Crystal & Space group & Case & measured & Functional & Workfunction [eV] \\
\hline
C40 TaSi2 & P6422 & (0001) surface & TaSi2 (P6222): work function = 4.71 eV (298 K) & r²SCAN & 4.21 \\
BaMg2Sn2 & P4/nmm & (100) surface, 9.7 Å film & - & BEEF-vdW & 3.66 \\
(010)-oriented HfZr$_{4}$O surface & No. 15 & - & - & r2SCAN+rVV10 & 3.78 \\
(101)-oriented Sr$_{2}$RhO$_{4}$ surface & No. 139 & terminated by half a layer of Sr, with O beneath & - & r²SCAN & 2.54 \\
(101)-oriented La$_{2}$Sb surface & No. 139 & terminated by half a layer of La, with La and Sb beneath & - & r2SCAN+rVV10 & 2.84 \\
CeFe₂Al₁₀ & #63 & (111) surface, outermost layer a half layer of Fe, subsurface Al & - & r²SCAN & 3.88 \\
(10$\bar{1}$0)-oriented Ti$_{2}$Al surface & No. 189 & d$_{slab}$ = 17.3 Å & - & LDA & 3.44 \\
(10$\bar{1}$)-oriented Sc$_{6}$GeTe$_{5}$ surface & No. 12 & Sc-terminated, with Sc$_{4}$GeTe$_{5}$ beneath & - & r²SCAN & 3.44 \\
ThPt2Zn4 & P42/mnm & (201) surface & - & r²SCAN & 3.89 \\
(01$\bar{1}$2)-oriented Cu$_{3}$MgFe$_{2}$O$_{8}$ surface & No. 166 & Cu$_{2}$O$_{4}$-terminated, with Fe beneath & - & r²SCAN & 6.16 \\
(103)-oriented RhCu$_{2}$Al$_{7}$ surface & No. 128 & - & - & r²SCAN & 4.24 \\
(101)-oriented LaNi$_{2}$Ge$_{2}$ surface & No. 139 & Ge-terminated, with Ni beneath & - & r²SCAN & 4.54 \\
(01$\bar{1}$2)-oriented BaHf$_{4}$S$_{8}$ surface & No. 166 & terminated by 2 S, with BaHf$_{2}$ beneath & - & r2SCAN+rVV10 & 3.45 \\
Tm6CoBi2 & P-62m & (0001) surface, ending in Tm3Co over Tm3Bi2 & - & r2SCAN+rVV10 & 3.02 \\
(100)-oriented orthorhombic TiNiSi surface & - & terminated by half a layer of Ti, with Ni beneath & - & r²SCAN & 3.67 \\
(110)-oriented Y$_{4}$ON$_{3}$ surface & No. 221 & terminated by half a layer of Y$_{2}$N$_{2}$, with Y$_{2}$ON beneath & - & r²SCAN & 1.91 \\
SnHgAg$_2$Te$_2$S$_2$ & #42 & (111) face, outermost layer a half-occupied layer of Te, subsurface Ag & - & r2SCAN+rVV10 & 5.49 \\
(10$\bar{1}$1)-oriented RuNb$_{3}$S$_{6}$ surface & No. 182 & Nb-terminated, with S, S, Nb, S and Ru beneath & - & r²SCAN & 4.07 \\
(001)-oriented CuIn$_{2}$Sb$_{2}$ surface & No. 14 & d$_{slab}$ = 8.4 Å & - & rev-vdW-DF2 & 4.18 \\
(010)-oriented Zr$_{2}$CoSi surface & No. 26 & d$_{slab}$ = 10.6 Å & - & PBEsol & 3.83 \\
(130)-oriented Nb$_{3}$BeC surface & No. 63 & - & - & r²SCAN & 4.38 \\
TbNi₄Au & #216 & (111) surface, outermost layer Au, subsurface Ni & - & r²SCAN & 4.81 \\
Ta4WRu & P4/mmm & (110) surface, 9.0 Å film & - & r²SCAN & 4.65 \\
(101)-oriented Fe$_{2}$CoB$_{2}$ surface & No. 127 & d$_{slab}$ = 5.0 Å & - & BEEF-vdW & 4.73 \\